DFT results

1. CaRhZn (Imma, #74): PBEsol+DMFT electronic heat capacity coefficient γ 3.336 mJ/(mol K²)
2. DyRh3Si2 (P6/mmm, #191): r²SCAN energy above hull 52 meV/atom, states at Fermi level 0.24 per eV per atom, unenhanced Sommerfeld coefficient 3.42 mJ/(mol K²), density 9.23 g/cm³
3. Zr3VN (C2/m, #12): PBEsol+DMFT electronic heat capacity coefficient γ 12.705 mJ/(mol K²)
4. Y8Te4SeS3 (R-3m, #166): r²SCAN+rVV10 energy above hull 40 meV/atom, cohesive energy 5.45 eV/atom, states at Fermi level 0.31 per eV per atom, unenhanced Sommerfeld coefficient 11.5 mJ/(mol K²), density 5.76 g/cm³, formation energy with spin-orbit coupling -1.904 eV/atom
5. BaNiP (Cmce, #64): r²SCAN energy above hull 0.0 meV/atom, cohesive energy 4.37 eV/atom, states at Fermi level 0.03 per eV per atom, unenhanced Sommerfeld coefficient 0.24 mJ/(mol K²), density 5.59 g/cm³
6. Cu2MgIn2S5 (Cm): r²SCAN isochoric heat capacity (50 K) 71 J/(mol K), isochoric heat capacity (100 K) 136 J/(mol K), isochoric heat capacity (200 K) 204 J/(mol K), isochoric heat capacity (298 K) 227 J/(mol K), isochoric heat capacity (600 K) 243 J/(mol K), isochoric heat capacity (1000 K) 247 J/(mol K)
7. PdBi (P63/mmc, #194): r²SCAN isochoric heat capacity (50 K) 28.6 J/(mol K), isochoric heat capacity (100 K) 42.4 J/(mol K), isochoric heat capacity (200 K) 47.8 J/(mol K), isochoric heat capacity (298 K) 49.0 J/(mol K), isochoric heat capacity (600 K) 49.6 J/(mol K), isochoric heat capacity (1000 K) 49.8 J/(mol K)
8. Pd4SnB (Cmc21, #36): r²SCAN energy above hull 72 meV/atom, cohesive energy 4.64 eV/atom, states at Fermi level 0.36 per eV per atom, unenhanced Sommerfeld coefficient 5.10 mJ/(mol K²), density 10.06 g/cm³, formation energy with spin-orbit coupling -0.325 eV/atom